DFT results

HgHfN2 in P3m1 was studied in PET-OMAD-S+D3(BJ) (machine-learned potential), where its unit cell volume equals 53.55 Å³ and its number of atoms in the cell equals 4.
Within r2SCAN+rVV10, BaS4Se3 in P3 is found to have a unit cell volume of 667.9 Å³, a number of formula units Z of 3 and a volume per atom of 27.83 Å³.
YSc2Ni3 in P4/mmm was studied in rev-vdW-DF2, where its unit cell volume equals 99.59 Å³ and its number of atoms in the cell equals 6.
Zn5S3SeTe in Imm2 was studied in revPBE0+SOC, where its unit cell volume equals 452.7 Å³ and its number of formula units Z equals 2.
FrHgLiSe2 in I-4m2 was studied in HSE06, where its unit cell volume equals 296.5 Å³ and its number of atoms in the cell equals 10.
Within r2SCAN, GePtTi in P-6m2 is found to have a unit cell volume (3 atoms) of 46.04 Å³ and a volume per atom of 15.35 Å³.
BaCuSn2 in Cmcm was studied in r2SCAN, where its unit cell volume equals 438.4 Å³ and its number of atoms in the cell equals 16.
hexagonal tungsten disilicide was studied in MS-PBEl, where its unit cell volume (9 atoms) equals 120.4 Å³ and its volume per atom equals 13.37 Å³.
Within vdW-DF2, Ga4Se7Sn in Pc is found to have a unit cell volume of 727.7 Å³ and a number of atoms in the cell of 24.
HgMn2Sn2 in Cmce was studied in PBE, where its unit cell volume equals 776.4 Å³ and its number of atoms in the cell equals 40.
CsMgSe3Y in P21/m was studied in r2SCAN+rVV10, where its unit cell volume equals 388.2 Å³ and its number of formula units Z equals 2.
FePPt in P4/nmm was studied in r2SCAN, where its unit cell volume (Z = 2) equals 78.60 Å³.
Within r2SCAN, Ag2GeS3SeSr in P1 is found to have a unit cell volume (Z = 1) of 187.2 Å³ and a volume per atom of 23.40 Å³.
Within PBE+D3(BJ), CuPt-ordered InGaP2 in R3m is found to have a unit cell volume (hexagonal axes) of 279.6 Å³ and a number of formula units Z of 3.
C18H9Cl3N6O3 in P-1 was studied in r2SCAN+rVV10, where its unit cell volume (78 atoms) equals 920.4 Å³ and its volume per atom equals 11.80 Å³.
Within PBE+D3(BJ), S2Se4Sn2Ti in P3m1 is found to have a unit cell volume (Z = 1) of 207.2 Å³ and a volume per atom of 23.02 Å³.
Within rVV10, Hg3Se2SnTe2 in Pm is found to have a unit cell volume of 226.5 Å³ and a number of formula units Z of 1.
Within MACE-MPA-0 (machine-learned potential), AuNZr3 in Pm-3m is found to have a unit cell volume (Z = 1) of 88.16 Å³.
Within SevenNet-0 (machine-learned potential), Ca2O6RuTi in P4/mmm is found to have a unit cell volume of 119.2 Å³ and a number of formula units Z of 1.
Al2As2GaP in P3m1 was studied in LDA, where its unit cell volume equals 128.9 Å³ and its number of atoms in the cell equals 6.
CoV2O6 (cobalt metavanadate) in C2/m was studied in r2SCAN, where its unit cell volume (18 atoms) equals 230.0 Å³.
Within CHGNet 0.3.0 (machine-learned potential), MnNi2Zn in Fm-3m is found to have a unit cell volume of 192.4 Å³, a number of atoms in the cell of 16 and a volume per atom of 12.02 Å³.
AgAl2Ni in R3m was studied in vdW-DF2, where its unit cell volume (hexagonal axes, Z = 3) equals 194.6 Å³ and its volume per atom equals 16.22 Å³.
Within PET-OMAD-S (machine-learned potential), Cs2NaIrCl6 in P-3m1 is found to have a unit cell volume (Z = 1) of 296.9 Å³.